Computed values

ordered Sn0.5Ge0.5 (F-43m) was studied in MACE-MPA-0 (machine-learned potential), where its conventional cell volume equals 227.8 Å³ and its number of atoms in the cell equals 8.
Within DFT-PBEsol, C15 UIr2 is found to have a conventional cell volume (24 atoms) of 410.4 Å³ and a volume per atom of 17.10 Å³.
Co3Fe (Pm-3m) was studied in DFT-PBEsol, where its conventional cell volume equals 42.54 Å³ and its number of formula units Z equals 1.
Within r²SCAN+SOC, MoPt5 (P-62m) is found to have a conventional cell volume of 91.43 Å³ and a number of atoms in the cell of 6.
K2CoPdF6 (P21/m) was studied in DFT-PBE, where its conventional cell volume equals 299.6 Å³ and its number of formula units Z equals 2.
Within PET-OMat-S (machine-learned potential), Cs2Na3LiAs2 (Pm) is found to have a conventional cell volume of 266.4 Å³, a number of formula units Z of 1 and a volume per atom of 33.30 Å³.
Zr2AuZn (P4/mmm) was studied in AM05, where its conventional cell volume equals 73.25 Å³ and its number of formula units Z equals 1.
YScTaNbO8 (P2) was studied in DFT-r2SCAN, where its conventional cell volume (Z = 1) equals 146.0 Å³.
Within r²SCAN+rVV10, C5H13KN2O9P2 (P-1) is found to have a conventional cell volume of 600.3 Å³ and a number of formula units Z of 2.
P3O4Br (P4/mmm) was studied in MACE-MPA-0 (machine-learned potential), where its conventional cell volume (8 atoms) equals 105.9 Å³ and its volume per atom equals 13.23 Å³.
NaInTe2 (I4/mcm) was studied in BLYP, where its conventional cell volume (Z = 4) equals 572.2 Å³ and its volume per atom equals 35.76 Å³.
ScMgZrPd (P4mm) was studied in DFT-r2SCAN, where its conventional cell volume (Z = 1) equals 79.48 Å³ and its volume per atom equals 19.87 Å³.
Within PBEsol+D3, BaMgSi (Pnma) is found to have a conventional cell volume (Z = 4) of 316.3 Å³.
Fe3Co2Si5 (P212121) was studied in DFT-r2SCAN, where its conventional cell volume equals 430.0 Å³ and its number of atoms in the cell equals 40.
Within DFT-PBEsol, CoNi8 (I4/mmm) is found to have a conventional cell volume (Z = 2) of 186.9 Å³ and a volume per atom of 10.38 Å³.
Within DFT (LDA), NbRuCoAl (Pmmm) is found to have a conventional cell volume of 53.24 Å³ and a number of formula units Z of 1.
Within DFT-r2SCAN, LiAg2NbS4 (P-42m) is found to have a conventional cell volume (8 atoms) of 220.3 Å³.
Within GFN1-xTB (tight binding), Ge3C (R-3m) is found to have a conventional cell volume (hexagonal axes) of 445.9 Å³, a number of atoms in the cell of 24 and a volume per atom of 18.58 Å³.
GeSi3C3Sn (P3m1) was studied in DFT (LDA), where its conventional cell volume (8 atoms) equals 107.9 Å³ and its volume per atom equals 13.48 Å³.
C6H5ClN2 (P-1) was studied in rVV10, where its conventional cell volume equals 316.9 Å³ and its number of formula units Z equals 2.
Within DFT-r2SCAN, CaLu4Au5 (Cmcm) is found to have a conventional cell volume (Z = 4) of 907.2 Å³ and a volume per atom of 22.68 Å³.
Within DFT-PBE, NaPt3Al (P6/mmm) is found to have a conventional cell volume of 175.8 Å³ and a number of formula units Z of 2.
Ti2WAl (Fm-3m) was studied in MS2, where its conventional cell volume (16 atoms) equals 252.2 Å³.
Within PET-OMAD-S+D3(BJ) (machine-learned potential), zirconium molybdate (P-3m1) is found to have a conventional cell volume (11 atoms) of 173.4 Å³.